Compound	Method	Remark	Electronic dielectric constant	Static dielectric constant
melt-quenched amorphous (HfO2)0.91(SiO2)0.09	r²SCAN+rVV10	a learned potential made the glass	4.19	19.0
amorphous boron silicon oxynitride (Si/(B+Si) = 0.44, N/(N+O) = 0.06)	r²SCAN+rVV10	a learned potential made the glass	2.24	3.78
melt-quenched amorphous Hf0.9Lu0.1O0.78N0.78	r²SCAN+rVV10	a learned potential made the glass	6.03	27.3
amorphous As48In17Se35	r²SCAN+rVV10	a learned potential made the glass	11.2	19.1
melt-quenched amorphous (SnO2)0.551(In2O3)0.254(Ga2O3)0.196	r²SCAN+rVV10	a learned potential made the glass	4.21	15.2
melt-quenched amorphous (TiO2)0.644(Ta2O5)0.13(PbO)0.136(SiO2)0.09	r²SCAN+rVV10	a learned potential made the glass	4.89	25.7
melt-quenched amorphous Si0.95Ca0.05O0.743N0.805	r²SCAN+rVV10	a learned potential made the glass	3.23	6.98
melt-quenched amorphous (SiO2)0.772(CaO)0.169(Al2O3)0.058	r²SCAN+rVV10	a learned potential made the glass	2.33	5.58
amorphous Ta52Si33Nb15 oxide	r²SCAN+rVV10	a learned potential made the glass	3.52	12.3
melt-quenched amorphous Si0.62B0.27Ca0.11O1.298N0.305	r²SCAN+rVV10	a learned potential made the glass	2.48	5.15
amorphous Al43Mg23Si18B16 oxynitride with 47% N	r²SCAN+rVV10	a learned potential made the glass	3.26	8.48
an amorphous solid of 66.8% SiO2, 33.2% Li2O by moles	r²SCAN+rVV10	a learned potential made the glass	2.38	6.48
melt-quenched amorphous Ge27Se73 (at.%)	r²SCAN+rVV10	a learned potential made the glass	5.88	7.63
melt-quenched amorphous (ZrO2)0.947(Ta2O5)0.053	r²SCAN+rVV10	a learned potential made the glass	4.72	23.6
melt-quenched amorphous (TiO2)0.536(GeO2)0.372(Al2O3)0.093	r²SCAN+rVV10	a learned potential made the glass	3.96	14.2
melt-quenched amorphous (ZrO2)0.573(SiO2)0.385(La2O3)0.042	r²SCAN+rVV10	a learned potential made the glass	3.71	16.3
melt-quenched amorphous (SiO2)0.714(Al2O3)0.099(TiO2)0.121(ZrO2)0.066	r²SCAN+rVV10	a learned potential made the glass	2.57	5.73
amorphous In38Al23Si20Sn19 oxide	r²SCAN+rVV10	a learned potential made the glass	3.53	12.7
melt-quenched amorphous (Al2O3)0.786(HfO2)0.214	r²SCAN+rVV10	a learned potential made the glass	3.02	9.91
melt-quenched amorphous N55Si40H5 (2.577 g/cm3)	r²SCAN+rVV10	a learned potential made the glass; the glass is under strong stress	3.93	8.03
a-Ga₀.₅₃Zn₀.₃₃W₀.₁₄O₁.₅₅	r²SCAN+rVV10	a learned potential made the glass	3.70	12.4
melt-quenched amorphous (B2O3)0.527(MgO)0.321(SiO2)0.153	r²SCAN+rVV10	a learned potential made the glass	2.32	5.01
melt-quenched amorphous Ge28Sb19Te26Se27 (at.%)	r²SCAN+rVV10	a learned potential made the glass	15.1	33.7
melt-quenched amorphous Ge21Te14S65 (at.%)	r²SCAN+rVV10	a learned potential made the glass	5.55	8.27
melt-quenched amorphous (SiO2)0.765(Al2O3)0.235	r²SCAN+rVV10	a learned potential made the glass	2.23	4.76
melt-quenched amorphous (SiO2)0.86(GeO2)0.14	r²SCAN+rVV10	a learned potential made the glass	2.25	4.15
melt-quenched amorphous (Al2O3)0.575(SiO2)0.252(ZrO2)0.173	r²SCAN+rVV10	a learned potential made the glass	2.89	8.65
melt-quenched amorphous (ZnO)0.693(In2O3)0.222(Al2O3)0.085	r²SCAN+rVV10	a learned potential made the glass	4.13	14.3
melt-quenched amorphous (ZrO2)0.59(SiO2)0.41	r²SCAN+rVV10	a learned potential made the glass	3.53	13.8
melt-quenched amorphous (PbO)0.224(Al2O3)0.088(La2O3)0.088(TeO2)0.6	r²SCAN+rVV10	a learned potential made the glass	4.19	19.1
amorphous Hf50La39Si11 oxynitride with 26% N	r²SCAN+rVV10	a learned potential made the glass	4.77	23.3